Calculated properties

MoGe [#198] by HISS -> cell volume (Z = 4) 119.6 Å³
A15 IrTi<sub>3</sub> [#223] by DFT-PBEsol -> cell volume 121.7 Å³, number of formula units Z 2
zinc-blende aluminum arsenide by WC -> cell volume 183.5 Å³, number of formula units Z 4
Ta<sub>4</sub>Tl<sub>2</sub>O<sub>11</sub> [#167] by hybrid DFT (HSE06) -> cell volume (hexagonal axes) 1289 Å³, number of atoms in the cell 102
ZnAg<sub>2</sub>GeS<sub>4</sub> [#7] by DFT (r2SCAN) -> cell volume (16 atoms) 344.8 Å³
Cd<sub>3</sub>Hg<sub>3</sub>S<sub>5</sub>Se [#156] by DFT (r2SCAN) -> cell volume 315.4 Å³, number of atoms in the cell 12, volume per atom 26.29 Å³
cubic cadmium selenide [#216] by Stillinger-Weber (force field) -> cell volume (Z = 4) 221.4 Å³
AgCu<sub>5</sub>Ba<sub>4</sub> [#160] by DFT (r2SCAN) -> cell volume (hexagonal axes, Z = 3) 901.2 Å³